{"formula": "Th2NpN5", "sg": "C2/c", "xc": "r2SCAN", "volume of the conventional unit cell [Å³]": 493.4, "number of formula units Z": 4, "volume per atom [Å³]": 15.42}
{"formula": "Ti3Ir2ZnGa2Al", "sg": "Amm2", "xc": "HSE06", "volume of the conventional unit cell (Z = 2) [Å³]": 270.0, "volume per atom [Å³]": 15.00}
{"formula": "Pb3HfTi2O9", "sg": "P-3m1", "xc": "PBE", "volume of the conventional unit cell [Å³]": 198.9, "number of formula units Z": 1}
{"formula": "BaBiPO6", "sg": "P312", "xc": "PBEsol", "volume of the conventional unit cell [Å³]": 130.6, "number of atoms in the cell": 9, "volume per atom [Å³]": 14.51}